Compound; Symmetry; Method; Result
NpNa3O4; Fmmm; r2SCAN shifted to the HSE06 gap; "n∞ 1.84; electronic part of the relative permittivity (εel) 3.38; refractive index at 589 nm 1.88; optical birefringence (λ → ∞) 0.150; Δn(589 nm) 0.168; Abbe number 21"
CaLa2Ta2N6; I4/mmm; r2SCAN shifted to the HSE06 gap; "n∞ 2.98; electronic part of the relative permittivity (εel) 8.90; refractive index at 589 nm 3.16; optical birefringence (λ → ∞) 0.238; Δn(589 nm) 0.079; direct absorption onset at α = 1 μm⁻¹ 1.57 eV"
V2Rb3Cl2F5; I4/mmm; r2SCAN+U shifted to the HSE06 gap; "n∞ 1.59; electronic part of the relative permittivity (εel) 2.54; refractive index at 589 nm 1.61; optical birefringence (λ → ∞) 0.034; Δn(589 nm) 0.037; Abbe number 61"
CH3NdO7S; P43; r2SCAN+rVV10 shifted to the HSE06 gap; "n∞ 1.66; electronic part of the relative permittivity (εel) 2.75; refractive index at 589 nm 1.67; optical birefringence (λ → ∞) 0.021; Δn(589 nm) 0.023; Abbe number 67"
Hf2Li6O7; C2/c; r2SCAN shifted to the HSE06 gap; "n∞ 1.80; electronic part of the relative permittivity (εel) 3.25; refractive index at 589 nm 1.83; optical birefringence (λ → ∞) 0.019; Δn(589 nm) 0.020; Abbe number 48"
V2Fe2PbO8F2; C2/m; r2SCAN+U shifted to the HSE06 gap; "n∞ 2.10; electronic part of the relative permittivity (εel) 4.43; refractive index at 589 nm 2.19; optical birefringence (λ → ∞) 0.201; Δn(589 nm) 0.231; Abbe number 16"
NbCr3Na2Se8; P2/m; r2SCAN shifted to the HSE06 gap; "n∞ 3.58; electronic part of the relative permittivity (εel) 12.8; refractive index at 589 nm 2.97; optical birefringence (λ → ∞) 1.425; Δn(589 nm) 0.219; direct absorption onset at α = 1 μm⁻¹ 0.65 eV"
C15H17N3OS; P-1; r2SCAN+rVV10 shifted to the HSE06 gap; "n∞ 1.82; electronic part of the relative permittivity (εel) 3.29; refractive index at 589 nm 1.88; optical birefringence (λ → ∞) 0.502; Δn(589 nm) 0.610; Abbe number 14"